DFT results

formula & space group & method & remark & result \\
\hline
MgMn4O8 & Pc & r²SCAN+U and HSE06 & signs depend on the cell's orientation & piezoelectric strain coefficient (d31) 1.0 pC/N; piezoelectric strain coefficient (d32) -0.8 pC/N; piezoelectric strain coefficient (d33) -0.2 pC/N; piezoelectric strain coefficient (d35) 0.5 pC/N \\
SrNi$_2$V$_2$O$_8$ & I4$_1$cd & r²SCAN+U and HSE06 & signs depend on the cell's orientation & piezoelectric strain coefficient (d15) -4.4 pC/N; piezoelectric strain coefficient (d31) 0.4 pC/N; piezoelectric strain coefficient (d33) -5.4 pC/N \\
BaAgAs & P-6m2 & r²SCAN+rVV10 and r²SCAN & signs depend on the cell's orientation & piezoelectric strain coefficient (d22) -0.5 pC/N \\
GeP$_2$S$_6$ & R3 & r²SCAN+rVV10 and r²SCAN & signs depend on the cell's orientation & piezoelectric strain coefficient (d11) -0.1 pC/N; piezoelectric strain coefficient (d14) -3.3 pC/N; piezoelectric strain coefficient (d15) 5.8 pC/N; piezoelectric strain coefficient (d22) -3.5 pC/N; piezoelectric strain coefficient (d31) -0.2 pC/N; piezoelectric strain coefficient (d33) 1.4 pC/N \\
GaSeS & P1 & r²SCAN+rVV10 and r²SCAN & signs depend on the cell's orientation & piezoelectric strain coefficient (d31) 0.5 pC/N; piezoelectric strain coefficient (d32) 6.8 pC/N; piezoelectric strain coefficient (d33) 3.5 pC/N; piezoelectric strain coefficient (d34) -1.3 pC/N; piezoelectric strain coefficient (d35) 6.8 pC/N; piezoelectric strain coefficient (d36) 12.1 pC/N \\
Ag$_2$InAlTe$_4$ & I$\bar{4}$ & r²SCAN+rVV10 and r²SCAN & signs depend on the cell's orientation & piezoelectric strain coefficient (d14) -6.4 pC/N; piezoelectric strain coefficient (d15) 0.4 pC/N; piezoelectric strain coefficient (d31) -0.6 pC/N; piezoelectric strain coefficient (d36) -2.4 pC/N \\
27R-silicon carbide & - & r2SCAN & signs depend on the cell's orientation & piezoelectric strain coefficient (d15) 0.1 pC/N; piezoelectric strain coefficient (d22) 0.0 pC/N; piezoelectric strain coefficient (d31) -0.1 pC/N; piezoelectric strain coefficient (d33) 0.2 pC/N \\
MgHg$_3$Te$_4$ & P$\bar{4}$3m & r²SCAN+rVV10 and r²SCAN & signs depend on the cell's orientation & piezoelectric strain coefficient (d14) 5.4 pC/N \\
Ag$_2$ZnSiTe$_4$ & I$\bar{4}$ & r²SCAN+rVV10 and r²SCAN & signs depend on the cell's orientation & piezoelectric strain coefficient (d14) 6.6 pC/N; piezoelectric strain coefficient (d15) 0.0 pC/N; piezoelectric strain coefficient (d31) -1.3 pC/N; piezoelectric strain coefficient (d36) -1.1 pC/N \\
rubidium triborate (RbB$_3$O$_5$) & P2$_1$2$_1$2$_1$ & r2SCAN & signs depend on the cell's orientation & piezoelectric strain coefficient (d14) 9.5 pC/N; piezoelectric strain coefficient (d25) 2.8 pC/N; piezoelectric strain coefficient (d36) 2.9 pC/N \\
Al$_2$Te$_2$Se & Imm2 & r²SCAN+rVV10 and r²SCAN & signs depend on the cell's orientation & piezoelectric strain coefficient (d15) 5.5 pC/N; piezoelectric strain coefficient (d24) 10.6 pC/N; piezoelectric strain coefficient (d31) 1.1 pC/N; piezoelectric strain coefficient (d32) 0.7 pC/N; piezoelectric strain coefficient (d33) 0.8 pC/N \\
ZrTi$_2$O$_6$ & P1 & r2SCAN & signs depend on the cell's orientation & piezoelectric strain coefficient (d31) -0.9 pC/N; piezoelectric strain coefficient (d32) 1.6 pC/N; piezoelectric strain coefficient (d33) 0.0 pC/N; piezoelectric strain coefficient (d34) 1.3 pC/N; piezoelectric strain coefficient (d35) -1.9 pC/N; piezoelectric strain coefficient (d36) 0.9 pC/N \\
La$_3$Si$_2$O$_7$Cl$_3$ & P2$_1$ & r2SCAN & signs depend on the cell's orientation & piezoelectric strain coefficient (d34) -5.5 pC/N; piezoelectric strain coefficient (d36) 3.6 pC/N \\
Cd$_3$Se$_2$S & Cc & r²SCAN+rVV10 and r²SCAN & signs depend on the cell's orientation & piezoelectric strain coefficient (d31) 3.3 pC/N; piezoelectric strain coefficient (d32) 3.3 pC/N; piezoelectric strain coefficient (d33) -6.7 pC/N; piezoelectric strain coefficient (d35) -0.1 pC/N \\
stannite Ag$_2$CdSnS$_4$ & - & r²SCAN+rVV10 and r²SCAN & signs depend on the cell's orientation & piezoelectric strain coefficient (d14) -21.4 pC/N; piezoelectric strain coefficient (d36) -13.5 pC/N \\
MgCoCr$_4$O$_8$ & I$\bar{4}$m2 & r²SCAN+U and HSE06 & signs depend on the cell's orientation & piezoelectric strain coefficient (d15) 1.3 pC/N; piezoelectric strain coefficient (d31) 0.8 pC/N \\
Cs$_4$Cu$_3$F$_{10}$ & C2 & r²SCAN and HSE06 & signs depend on the cell's orientation & piezoelectric strain coefficient (d34) -0.9 pC/N; piezoelectric strain coefficient (d36) 4.7 pC/N \\
β-gallium(III) selenide & - & r2SCAN & signs depend on the cell's orientation & piezoelectric strain coefficient (d31) 0.2 pC/N; piezoelectric strain coefficient (d32) 1.5 pC/N; piezoelectric strain coefficient (d33) -1.4 pC/N; piezoelectric strain coefficient (d35) 0.5 pC/N \\
Mg$_3$CdTe$_4$ & P$\bar{4}$3m & r²SCAN+rVV10 and r²SCAN & signs depend on the cell's orientation & piezoelectric strain coefficient (d14) 7.2 pC/N \\
Bi2O2(SO3) & P1 & r2SCAN & signs depend on the cell's orientation & piezoelectric strain coefficient (d31) -2.9 pC/N; piezoelectric strain coefficient (d32) 17.2 pC/N; piezoelectric strain coefficient (d33) -22.8 pC/N; piezoelectric strain coefficient (d34) 19.8 pC/N; piezoelectric strain coefficient (d35) -12.7 pC/N; piezoelectric strain coefficient (d36) 3.4 pC/N \\
SiPN$_3$ & P2$_1$ & r2SCAN & signs depend on the cell's orientation & piezoelectric strain coefficient (d34) -4.3 pC/N; piezoelectric strain coefficient (d36) -0.9 pC/N \\
ZnAl$_2$SeS$_3$ & P1 & r2SCAN & signs depend on the cell's orientation & piezoelectric strain coefficient (d11) 0.1 pC/N; piezoelectric strain coefficient (d12) 0.0 pC/N; piezoelectric strain coefficient (d13) 0.1 pC/N; piezoelectric strain coefficient (d14) -2.9 pC/N; piezoelectric strain coefficient (d15) -0.2 pC/N; piezoelectric strain coefficient (d16) 0.0 pC/N \\
In$_2$Te$_2$S & Imm2 & r²SCAN+rVV10 and r²SCAN & signs depend on the cell's orientation & piezoelectric strain coefficient (d15) -2.7 pC/N; piezoelectric strain coefficient (d24) 25.5 pC/N; piezoelectric strain coefficient (d31) -1.4 pC/N; piezoelectric strain coefficient (d32) 1.0 pC/N; piezoelectric strain coefficient (d33) 4.7 pC/N \\
Sr$_2$MoO$_5$ & P1 & r2SCAN & signs depend on the cell's orientation & piezoelectric strain coefficient (d31) 0.0 pC/N; piezoelectric strain coefficient (d32) 0.0 pC/N; piezoelectric strain coefficient (d33) 0.0 pC/N; piezoelectric strain coefficient (d34) 0.1 pC/N; piezoelectric strain coefficient (d35) 0.4 pC/N; piezoelectric strain coefficient (d36) 0.6 pC/N \\